Calculated properties

[r2SCAN] NbCrSi in Pnma: plasma frequency = 1.48 eV, rms Fermi velocity = 2.29 ×10⁵ m/s, resistivity times mean free path = 53.7 ×10⁻¹⁶ Ω m², lowest plasma frequency = 1.46 eV, highest plasma frequency = 1.51 eV, resistivity times mean free path along best axis = 52.1 ×10⁻¹⁶ Ω m²
[r2SCAN+rVV10, against HSE06's band edges] MgHg2Cd2Te5 in I-4m2, interstitial Cl: defect's donor level, below the conduction-band bottom = 0.64 eV, defect's acceptor level, above the valence-band top = 0.41 eV, defect's deepest level, from the nearer band edge = 0.41 eV